formula & symmetry & functional & remark & result \\
\hline
orthorhombic K$_2$Mn$_3$Te$_4$ & C222 & DFT (r2SCAN) & - & total magnetic moment per formula unit 5.00 μB \\
rhombohedral HgNiC$_2$O$_6$ & R$\bar{3}$ & PBE+U & another spin order may be lower & magnetic moment 2.0 μB per formula unit \\
triclinic HFeO$_2$ & P$\bar{1}$ & LDA (VWN) & - & total magnetic moment 0.00 μB per formula unit \\
YPt2 & Imma & DFT (r2SCAN) & - & total spin moment 0.00 μB per formula unit \\
monoclinic MnIn$_2$Zr$_2$S$_6$ & C2/m & DFT (r2SCAN) & - & magnetic moment 0.00 μB/formula unit \\
orthorhombic LaNi$_5$P$_3$ & Cmcm & DFT (r2SCAN) & - & total magnetic moment per formula unit 0.00 μB \\
cubic Ta$_2$O$_3$F$_3$ & I2$_1$3 & DFT-PBEsol & - & net magnetic moment 0.00 μB per formula unit \\
cubic K$_2$MnFeC$_6$N$_6$ & Fm$\bar{3}$m & vdW-DF-cx & another spin order may be lower & net moment per formula unit 5.00 μB \\